Simulation summary

Formula	Symmetry	Theory	Result
NiLaGe₃	I4mm	PBEsol	cell volume V 183.1 Å³; number of atoms in the cell 10; volume per atom 18.31 Å³
AlInSbAs	Pmm2	PBEsol	cell volume V (4 atoms) 114.0 Å³
ScK₂IO₆	Fm3̄m	PBE	volume of the conventional unit cell 526.4 Å³; number of formula units Z 4; volume per atom 13.16 Å³
Li2SrO2	P-3m1	rigid-ion Morse (force field)	unit cell volume (5 atoms) 58.66 Å³
SnSi₂CGe₂	Imm2	PET-OMAD-S (machine-learned potential)	conventional cell volume (Z = 2) 227.3 Å³
Zn₃SSeTe	Imm2	PBEsol	cell volume V (12 atoms) 276.7 Å³; volume per atom 23.06 Å³
wurtzite GaP	P6₃mc	PBE	cell volume V (Z = 2) 85.20 Å³
InScAuAgO₄	R3m	r2SCAN+rVV10	unit cell volume (hexagonal axes, Z = 3) 338.4 Å³; volume per atom 14.10 Å³
VZrN₂	P6̄m2	PBE	volume of the unit cell 49.55 Å³; number of atoms in the cell 4
HfSr₂O₄	P4₂/ncm	PBE0	volume of the conventional unit cell 426.2 Å³; number of atoms in the cell 28
K2PdO2	Immm	TM	unit-cell volume (10 atoms) 159.8 Å³
Os₃MnLi	Pbcm	r2SCAN	unit cell volume 1198 Å³; number of formula units Z 16; volume per atom 14.98 Å³
Ge₄SSeTe₂	Pm	rev-vdW-DF2	unit-cell volume 203.7 Å³; number of atoms in the cell 8
Pd₈As	I4/mmm	r2SCAN	unit-cell volume (Z = 2) 268.9 Å³
Rh₂Y₃Sb₃	R3̄m	r2SCAN	cell volume V (hexagonal axes) 568.6 Å³; number of formula units Z 3
Cu₃PtZr₄	Pmm2	r2SCAN	unit cell volume (Z = 1) 144.1 Å³; volume per atom 18.01 Å³
CrRhPd6	P4/mmm	SevenNet-l3i5 (machine-learned potential)	cell volume V (8 atoms) 120.1 Å³
Mn₄HfTi	P3̄m1	HSE03	unit cell volume 154.7 Å³; number of formula units Z 2
NaFe12As6	P-31m	r2SCAN	unit cell volume (19 atoms) 285.8 Å³
Sn₃SSe₅	P31m	vdW-DF3-opt1	unit cell volume 226.4 Å³; number of formula units Z 1
K₃BBi₂	C2/c	PBEsol	unit cell volume 900.1 Å³; number of formula units Z 4
GeSb₂Te₄	R3m	LDA	volume of the unit cell (hexagonal axes) 625.6 Å³; number of formula units Z 3; volume per atom 29.79 Å³
Ac4Se3STe2	Cm	MACE-MPA-0+D3(BJ) (machine-learned potential)	conventional cell volume 660.8 Å³; number of formula units Z 2
InSc₂O	R3̄m	WC	cell volume (hexagonal axes) 197.8 Å³; number of atoms in the cell 12
W₃Se₂Te₄	P6̄m2	r2SCAN+rVV10	cell volume V 222.2 Å³; number of atoms in the cell 9
GeSiO₄	C2	rigid-ion Morse (force field)	cell volume V 423.3 Å³; number of formula units Z 4
Ni₃CuO₄	P4₁22	r2SCAN+U+rVV10	unit cell volume 293.4 Å³; number of formula units Z 4
NiMo	P4/mmm	r2SCAN	volume of the conventional unit cell 25.85 Å³; number of formula units Z 1
NbBi₂Y₄SbSe₁₄	C2/m	PBE	unit cell volume (44 atoms) 1258 Å³
Cd₂C₃	C2/m	PBEsol	cell volume (Z = 2) 146.4 Å³
Sr₄Mg₄ZnCo₃P₈O₃₂	P1	r2SCAN+U	unit cell volume (Z = 1) 612.0 Å³
TiP	Fm-3m	rev-vdW-DF2	unit-cell volume (Z = 4) 122.8 Å³; volume per atom 15.35 Å³